compound  symmetry  system  functional  remark  result  experiment
TiB2 on Ge(001)  -  -  r²SCAN  -  interface energy per unit area 2.42 J m⁻²  -
NbCu3  P4/nmm  on the lattice of NbAu3  r²SCAN  -  lowest ω$_{opt}$(Γ) (< 0 if imaginary) 35.04 cm-1  -
Sc6Si2Se3S  C2/m  -  r²SCAN  -  E$_{form}$ -1.57 eV atom⁻¹  -
dolomite CaMg(CO$_{3}$)$_{2}$  -  -  revPBE+D3  -  elastic stiffness constant C$_{33}$ 106 GPa; elastic stiffness constant C$_{44}$ 40.1 GPa; elastic stiffness constant C$_{66}$ 65.8 GPa  C33 = 113 GPa (dolomite, 298 K), C44 = 39.8 GPa (dolomite, 298 K)
Zr$_{3}$Ti$_{2}$Ga$_{3}$  P6$_{3}$/mcm  -  r²SCAN  metallic, and in good metals electrons carry most of the heat  K/G 1.56; longitudinal sound velocity 5.84 km/s; shear-wave speed c$_{s}$ 3.44 km/s; average elastic wave velocity v$_{m}$ 3.81 km/s; Debye characteristic temperature 427 K; minimum lattice thermal conductivity 1.0 W/mK  -
Ba$_{2}$NiPd$_{3}$Sn$_{4}$  P-4m2  -  r²SCAN  -  bare conduction-electron plasma energy E$_{p}$ 4.23 eV; minimum unscreened plasma energy over polarizations 2.85 eV; lowest bulk plasmon energy 11.30 eV; LSPR quality factor −ε′/ε″ (λ = 633 nm) 0.61; α$_{s}$ (opaque sample) 38 %; luminous transmittance of a 10 nm thick film 40 %  -
In5Al2P7  R3m  -  CAM-B3LYP  -  calculated smallest valence-to-conduction band gap at the same k-point 4.377 eV  -
V2Fe4ZnSi  P4/mmm  -  r²SCAN  -  crystallographic density D$_{x}$ 7.45 g/cm3; formation energy with respect to competing phases 80 meV atom⁻¹; E$_{coh}$ per atom 4.43 eV atom⁻¹; density of states at the Fermi level 0.38 per eV per atom  -
Ba2CaSeO6  Fm-3m  electrons  HSE06 with spin–orbit coupling  -  highest power factor normalised by the relaxation time at 300 K with a Seebeck coefficient of magnitude no less than 100 microvolts per K 2.9 ×10¹⁰ W/(m K² s); highest power factor normalised by the relaxation time at 600 K with a Seebeck coefficient of magnitude no less than 100 microvolts per K 7.8 ×10¹⁰ W/(m K² s); highest power factor normalised by the relaxation time at 900 K with a Seebeck coefficient of magnitude no less than 100 microvolts per K 22 ×10¹⁰ W/(m K² s)  -
UIrGa  P-62m  -  r²SCAN  metallic, and in good metals electrons carry most of the heat  K/G 2.63; longitudinal sound velocity 3.92 km/s; shear-wave speed c$_{s}$ 1.97 km/s; average elastic wave velocity v$_{m}$ 2.21 km/s; Debye characteristic temperature 247 K; minimum lattice thermal conductivity 0.62 W/mK  -
V$_{3}$FeAs$_{4}$  Pm  -  r²SCAN  -  G 66.2 GPa; tensile modulus 162 GPa; transverse contraction ratio 0.22; crystallographic density D$_{x}$ 6.61 g/cm3; hydrostatic bulk modulus 96.6 GPa; elastic anisotropy (universal index) 1.3  -
ordered Mg$_{0.5}$Zn$_{0.5}$Hf$_{2}$  P4/mmm  -  r²SCAN  -  ε$_{1}$ at 633 nm -1.7; imaginary part of the dielectric function at 633 nm 23  -